Simulation summary

Na2CaHfTe4 (P2/m), -1% biaxial strain in the (010) plane by HSE06 → distance from hafnium to the furthest atom in its first coordination sphere 2.952 Å, out-of-plane strain ε⊥ for the (010) orientation 0.527 %